Computed values

We ran optB88-vdW on Ti2WAl intermetallic (P4/mmm, No. 123) and found that its volume of the unit cell (4 atoms) is 64.84 Å³. We ran r2SCAN meta-GGA on LiAg2Ge (lithium silver germanide) (Fm-3m, No. 225) and found that its volume of the unit cell is 257.4 Å³ and its number of formula units Z is 4. When Rb2MoF4Br2 (I4/mmm, No. 139) is calculated with BEEF-vdW, the volume of the unit cell is 462.9 Å³, the number of atoms in the cell is 18 and the volume per atom is 25.72 Å³. We ran r2SCAN meta-GGA on PrNiAs2 (praseodymium nickel arsenide) (Cmme, No. 67) and found that its volume of the unit cell (16 atoms) is 321.1 Å³. We ran PET-OMAD-S+D3(BJ) (machine-learned potential) on beta-Ge3N4 and found that its volume of the unit cell (Z = 2) is 170.9 Å³. We ran r²SCAN+rVV10 on Pb6S5 (lead sulfide) (C2/m, No. 12) and found that its volume of the unit cell is 599.3 Å³ and its number of atoms in the cell is 22. When 2H-MoTe2 is calculated with rev-vdW-DF2, the volume of the unit cell (6 atoms) is 153.1 Å³. When perovskite InCrO3 is calculated with r²SCAN+U, the volume of the unit cell (Z = 4) is 210.4 Å³. When WVO4 (tungsten vanadium oxide) (Cmmm, No. 65) is calculated with DFT-LDA, the volume of the unit cell (Z = 2) is 121.2 Å³. We ran r²SCAN+rVV10 on Cs2AgLuCl6 (Fm-3m) and found that its volume of the unit cell (Z = 4) is 1169 Å³. When ZrO2 (zirconium oxide) (C2/m, No. 12) is calculated with HSE06 hybrid DFT, the volume of the unit cell is 266.9 Å³, the number of atoms in the cell is 18 and the volume per atom is 14.83 Å³. When Na2GaBO4 (I-4, No. 82) is calculated with DFT (PBEsol), the volume of the unit cell (16 atoms) is 170.7 Å³. When Fr2ReBr6 (francium rhenium bromide) (Fm-3m, No. 225) is calculated with r²SCAN+rVV10, the volume of the unit cell is 1248 Å³, the number of formula units Z is 4 and the volume per atom is 34.66 Å³. We ran DFT-LDA on CaPdCu4 intermetallic (F-43m, No. 216) and found that its volume of the unit cell (Z = 4) is 327.5 Å³. We ran MACE-MPA-0 (machine-learned potential) on KAg2AuO2 (Imm2) (remark: doubtful: it relaxed to a cell whose proportions differ from the given one's by over 8%) and found that its volume of the unit cell is 252.2 Å³ and its number of formula units Z is 2. We ran AM05 on cubic diamond (C) and found that its volume of the unit cell is 45.10 Å³ and its number of atoms in the cell is 8.